First-principles data

We ran HSE06 on F2OSn [Pca21, no. 29] and found that its theoretical bandgap in the monolayer limit is 4.34 eV.

We ran PBEsol on a (110) slab of GaNiSc2 (thickness t ≈ 9 Å (ordered-cell indices)) and found that its cell length a is 4.528 angstrom, its unit-cell parameter b is 6.521 angstrom, its average nearest-neighbor distance ⟨d_NN⟩ is 2.624 angstrom and its out-of-plane distance between the outermost atoms is 6.898 angstrom.

When Ru6In5Sn [Cmmm] is calculated with SG4, the heat of formation is 0.01 eV atom⁻¹.

When C24H22N4O8S2 [P-1, no. 2] is calculated with r2SCAN+rVV10, the hole effective mass at 5° from the b axis is 16 m_e.

When Zr3Ru4Zn [P4/mmm] is calculated with r2SCAN, the shortest Ru–Zn distance is 2.68 angstrom and the shortest Zr–Ru distance is 2.75 angstrom.

When Ga2TeSe2 [Cc] is calculated with r2SCAN+rVV10 shifted to the HSE06 gap, the theoretical absorption onset energy minus bandgap is 0.13 eV, the E_onset (direct absorption, α = 10/μm) is 2.96 eV, the α at 589 nm (direct transitions only) is 0.00 per μm and the η_max of an ideal 0.5 μm thick solar cell (direct transitions only) is 16.5 %.

We ran r2SCAN on In2Pt2Sr [C2/m, no. 12] and found that its optical absorption per unit volume of a small spherical particle in water between 400 and 700 nm is 25 μm²/μm³ and its optical absorption per unit volume of a small spherical particle in water between 700 and 1350 nm is 5.0 μm²/μm³.

We ran PET-OMat-S+D3(BJ) (machine-learned potential) on As3SbSTe5 [R3m] and found that its lowest ω_opt(Γ) (< 0 if imaginary) is -59.67 cm⁻¹.

When KFePdF6 [P312] is calculated with r2SCAN+U, the principal EFG component V_zz at the K site is -0.99 ×10²¹ V/m², the K-site field-gradient asymmetry parameter is 0.00, the absolute value of eQV_zz/h at the potassium nucleus is 1.44 MHz, the highest NQR transition frequency for K is 0.720 MHz, the principal EFG component V_zz at the Fe site is 1.43 ×10²¹ V/m² and the Fe-site field-gradient asymmetry parameter is 0.00.

When a (101)-oriented surface of Fe2RuZr3 [P4/mmm, no. 123] (6.0-Å-thick slab) is calculated with HSE06, the total magnetic moment per atom is 0.54 Bohr magnetons per atom.

When MgSeTeZn [Cc, no. 9] is calculated with LDA (remark: doubtful: it includes the strain energy of another functional's geometry), the heat of formation is -0.76 eV atom⁻¹.

When B2Co5GeZn2 [P4/mbm, no. 127] is calculated with r2SCAN, the total magnetic moment per atom is 0.00 Bohr magnetons per atom.

We ran r2SCAN+rVV10 on AmK5P4Ta [Cc, no. 9] and found that its energy above the convex hull is 28 meV/atom, its cohesive energy (E_coh) is 3.43 eV atom⁻¹, its ρ_calc is 3.76 g/cm^3 and its formation energy with SOC is -0.711 eV atom⁻¹.

When a (10-1)-oriented surface of RbMnF4·H2O [C2/c, no. 15] (H-terminated, with HO beneath, from the bulk band edges) is calculated with r2SCAN+U, the surface electron affinity χ is 4.11 eV.

When Mn7Ta6 [R-3m, no. 166] is calculated with r2SCAN, the average partial charge on tantalum by Bader partitioning is 0.43 e and the average partial charge on manganese by Bader partitioning is -0.37 e.

When a (100)-oriented surface of N3WY [Ama2, no. 40] (N3WY-terminated, with N3WY beneath, from the bulk band edges) is calculated with HSE06, the surface ionization energy is 5.22 eV.